First-principles data

Calculations on GaIrRuTi (F-43m, No. 216) with r²SCAN yield an isochoric heat capacity (50 K) of 18.0 J/(mol K), an isochoric heat capacity (100 K) of 54.4 J/(mol K), an isochoric heat capacity (200 K) of 84.0 J/(mol K), an isochoric heat capacity (298 K) of 92.0 J/(mol K), an isochoric heat capacity (600 K) of 97.6 J/(mol K) and an isochoric heat capacity (1000 K) of 99.2 J/(mol K).

Calculations on ordered TiGe0.5Si1.5 (C2221, No. 20) with r²SCAN yield a heat capacity at constant pressure at 300 K of 67.5 J/(mol K), a specific heat at 300 K of 0.534 J/(g K) and an electrons part of heat capacity of 0.6 J/(mol K).